Simulation summary

antifluorite Mg2Sn (space group Fm-3m); LDA; unit-cell volume: 301.1 Å³; number of formula units Z: 4
BeRbAs (space group P-6m2); PBEsol; unit-cell volume (3 atoms): 71.32 Å³